Simulation summary

crystal & symmetry & case & functional & result \\
\hline
Ca$_{2}$Co$_{3}$O$_{8}$ & #2 & at 300 K & r2SCAN+U & cubic forces at classical thermal displacements percent of harmonic 14; four phonon percent of heat carrying phonons scattering 3; tunnelling percent of conductivity 1 \\
cadmium metaphosphate & #15 & at 300 K & DFT-r2SCAN & cubic forces at classical thermal displacements percent of harmonic 13 \\